Calculated properties

We ran r²SCAN on CrZn16Zr2 [R3m] and found that its volume per atom is 14.8 Å^3/atom.
When Ba5Si2As [I4/mcm] is calculated with r²SCAN, the Vzz(Si) is 3.02 ×10²¹ V/m², the asymmetry parameter of the electric field gradient at Si is 0.23, the Vzz(As) is 4.79 ×10²¹ V/m², the asymmetry parameter of the electric field gradient at As is 0.00, the size of the As NMR quadrupolar coupling CQ is 36.0 MHz and the highest-frequency As NQR line is 18.0 MHz.
We ran DFT-LDA on CMoNTi [R3m] and found that its average DOS within approximately ±0.2 eV of the Fermi level is 0.382 states/eV per atom and its average band velocity magnitude at EF is 5.372 10⁵ m/s.
We ran r2SCAN+rVV10 on triclinic HfZrO4(001) [baddeleyite (001)] with an α-Ga(001) overlayer (remark: this method failed a lab check: work of separation) and found that its work of separation per unit area is 0.86 J m-2.
We ran r²SCAN on Ga3N3Nb2Sc4 [C2/c] and found that its avg. Bader charge (Sc) is 1.61 e, its avg. Bader charge (Nb) is 1.18 e, its avg. Bader charge (Ga) is -1.06 e and its avg. Bader charge (N) is -1.88 e.
When HfPdSb [Pnma] is calculated with r²SCAN, the 5p orbital population per Sb atom (occupied states) is 3.6 and the occupied Sb 5p band center relative to the Fermi level is -4.58 eV.
When YScN2 [Pmmm] is calculated with SevenNet-l3i5 (machine-learned potential), the bulk modulus is 170 GPa.
When Ni5Pt3 [Cmmm] is calculated with r2SCAN + spin-orbit coupling, the μ₀M_spin is 0.64 T.
We ran r2SCAN+rVV10 on CuInTe3Ti [P2_1/m] and found that its occupied Ti 3d band center relative to the Fermi level is -2.46 eV, its 5s orbital population per Te atom (occupied states) is 1.8, its occupied Te 5s band center relative to the Fermi level is -11.80 eV, its 5p orbital population per Te atom (occupied states) is 4.5 and its occupied Te 5p band center relative to the Fermi level is -3.38 eV.
We ran DSH on AuIS [P-1] and found that its calculated band-gap energy is 0.93 eV.
When trigonal CaSb2O6(10-11) with a tetragonal TiAl3(101) overlayer, fit 3 is calculated with r2SCAN+rVV10, the shortest nearest-neighbor distance across the interface is 1.78 angstrom and the potential step due to the interface dipole is 0.108 eV.
When SrPtSb [P-6m2] is calculated with r²SCAN, the phonon energy at 50% accumulation of the 77 K electrical resistivity is 7.1 meV.